DFT results

Crystal; Space group; Theory; Result
Sr2AuGa4Al3; P-4m2; r2SCAN meta-GGA; "formation energy relative to the convex hull 67 meV atom⁻¹; cohesive energy of the solid 3.37 eV atom⁻¹; DOS at the Fermi level 0.27 per eV per atom; bare electronic specific heat coefficient γ 6.2 mJ/(mol K²); volumetric mass density 5.75 g/cc; spin-orbit-corrected formation energy per atom -0.462 eV atom⁻¹"
scandium platinum sulfide (Sc₂PtS); Cmcm; r2SCAN meta-GGA; "formation energy relative to the convex hull 28 meV atom⁻¹; cohesive energy of the solid 5.87 eV atom⁻¹; DOS at the Fermi level 0.51 per eV per atom; bare electronic specific heat coefficient γ 4.76 mJ/(mol K²); volumetric mass density 7.13 g/cc; spin-orbit-corrected formation energy per atom -1.687 eV atom⁻¹"
intermetallic Ba₂Au₄In₂Ga; I4/mmm; r2SCAN meta-GGA; "formation energy relative to the convex hull 122 meV atom⁻¹; cohesive energy of the solid 3.38 eV atom⁻¹; DOS at the Fermi level 0.43 per eV per atom; bare electronic specific heat coefficient γ 9.18 mJ/(mol K²); volumetric mass density 9.64 g/cc; spin-orbit-corrected formation energy per atom -0.543 eV atom⁻¹"
Ba8SrAg2; C2/m; r2SCAN meta-GGA; "formation energy relative to the convex hull 67 meV atom⁻¹; cohesive energy of the solid 2.21 eV atom⁻¹; DOS at the Fermi level 1.01 per eV per atom; bare electronic specific heat coefficient γ 26.2 mJ/(mol K²); volumetric mass density 3.77 g/cc"